- rubidium niobium sulfide Rb3NbS4 (space group Pnma, orthorhombic): r²SCAN+rVV10 and r²SCAN strongest infrared line wavenumber 439 cm⁻¹, intensity of the strongest infrared line 454 km/mol, ΣI_IR 1583 km/mol, ωLO,max 467 cm⁻¹
- AgSbGa2S5, freestanding sheet, biaxial strain ε∥ = +2%: PBEsol (remark: doubtful: the k-mesh, or the interpolation on it, may be too coarse) vacuum work function 4.1 eV
- Sr3GeO5 (space group P-43m, cubic): r²SCAN conduction-band Fröhlich electron–phonon coupling constant 2.29, binding energy of the electron polaron 122 meV, effective mass of the electron polaron 0.63 m_e, Fröhlich coupling constant α for holes 7.29, average longitudinal optical (LO) phonon energy 52 meV
- B1 HoAs(100)/cubic BaO(100): r²SCAN+rVV10 shortest interfacial contact distance 2.33 angstrom, interface dipole barrier 3.07 eV